Simulation summary

O3 Sn2 (space group R3̄), substitutional chlorine on the oxygen site (ClO), under the most favorable growth conditions for the defect by r2SCAN+rVV10 with HSE06 band edges (remark: further charges may be stable) => ΔEf(q = +1) with the Fermi energy at the VBM -0.04 eV, ΔEf(q = -1) with the Fermi energy at the VBM 3.00 eV
C1 Fe1 Ge2 Mn1 Sc2(010) (space group Cm), d_slab = 7.3 Å by DFT-LDA => magnetic moment 0.3 μB/atom
ZnPt2In (space group Pmm2), +0.5% biaxial strain in the (010) plane by HSE => lowest q = 0 optical phonon frequency ν_opt (minus sign if imaginary) 41.32 1/cm
Cu2 Y1 (space group Imma) by MS2 => compression modulus 90 GPa
Ir1 O5 Sr2 (space group P2₁/c) by r²SCAN => heat of formation -2.1 eV per atom
Al3 Mg2 Mn1 S8 (space group R3̄m) by HSE => calculated electronic band gap 0.0 eV
AgScO₂(0001) [R3̄m] covered by HfGe₂(010) [Cmcm] by r2SCAN+rVV10 (remark: this method failed a lab check: work of separation) => separation work 2.01 J m-2
LaMg16Al12 (space group R3m) by r²SCAN => heat of formation -0.1 eV per atom
Ca3 Cu3 Ga1 (space group C2/m) by r²SCAN => interband ε2 at 3 eV 5.9, interband ε2 at 5 eV 3.7
Eu1 H6 Ir1 K1 (space group F4̄3m), temperature: 300 K by r²SCAN => median vg of heat-carrying phonons 1.8 km/s
Al7 B1 N8 (space group Cm) by r²SCAN => elastic constant C46 9.8 GPa
Ce3Ru4Al12 (space group P63/mmc), 99Ru Mössbauer spectrum by r²SCAN => average isomer shift relative to Ru metal -0.26 mm/s